Computed values

| Compound | Space group | System | Theory | Result |
|---|---|---|---|---|
| Ca2LaRh2 | Immm | - | r²SCAN | E_form -0.50 eV per atom |
| luzonite-type InGa3As4 | - | mobile electrons | HSE06 + SOC | thermopower at 300 K for a doping level of 1e+18 cm⁻³ -146 μV K⁻¹; thermopower at 300 K for a doping level of 1e+19 cm⁻³ -44 μV K⁻¹ |
| orthorhombic LaYIr2Al | #44 | - | r²SCAN | principal component of the electric field gradient at the aluminum site 4.51 ×10²¹ V/m²; ηQ(Al) 0.46; Al quadrupolar coupling magnitude 16.0 MHz; highest zero-field quadrupole resonance frequency of the Al nuclei 4.62 MHz |
| monoclinic LiNiBr4 | #14 | - | HSE | theoretical minimum vertical gap between the valence and conduction bands 0.69 eV |
| monoclinic Rh2S2IBr | #8 | - | r²SCAN+rVV10 shifted to the HSE06 gap | theoretical absorption onset relative to the band gap 0.21 eV; direct-transition absorption onset at α = 10 × 10⁴ cm⁻¹ 2.16 eV; direct optical absorption coefficient α at λ = 589 nm 7.7 per μm; ideal solar conversion efficiency of a 0.5 micron thick PV cell without phonon-assisted absorption 25.3 % |
| trigonal La2O2(CN2) | #164 | mobile electrons | r²SCAN + SOC | maximum S²σ/τ at 300 K 12 ×10¹⁰ W/(m K² s); maximum S²σ/τ at 600 K 21 ×10¹⁰ W/(m K² s); maximum S²σ/τ at 900 K 25 ×10¹⁰ W/(m K² s) |
| perovskite HoScO3 | - | mobile electrons | HSE | thermopower at 900 K for a doping level of 1e+18 cm⁻³ -865 μV K⁻¹; thermopower at 900 K for a doping level of 1e+19 cm⁻³ -667 μV K⁻¹; thermopower at 900 K for a doping level of 1e+20 cm⁻³ -469 μV K⁻¹; thermopower at 900 K for a doping level of 1e+21 cm⁻³ -271 μV K⁻¹ |
| tetragonal Pd5Pb7 | #107 | fixed Pd5Sn7 cell | GGA-PBEsol | wavenumber of the lowest-lying optical phonon at the Brillouin zone centre (negative if imaginary) 35.55 1/cm |